{"formula": "(130) AgPtAsS2 surface", "sg": "Cmc21", "xc": "RPBE", "C adsorption energy (RPBE) [eV]": 2.93, "E_ads of CH3 (RPBE) [eV]": 0.48, "RPBE ΔΔE_ads (C − CH3) [eV]": 2.45}